At the r2SCAN level, La₃GdO₄Cl₄ in Pmm2 shows a m_e* of 4.40 m0. At the r2SCAN level, ThSiH in Cmcm shows a ⟨V_Bader⟩(Th) of 21.8 Å³, a ⟨V_Bader⟩(Si) of 21.3 Å³ and a ⟨V_Bader⟩(H) of 7.1 Å³. According to r²SCAN+rVV10, Na₂InAsTe₄ in P2/m has a m_e* of 0.28 m0. At the AM05 level, La4Zn2Ga in R-3m shows a density of states within about 0.2 eV of the Fermi energy of 1.157 states/eV per atom.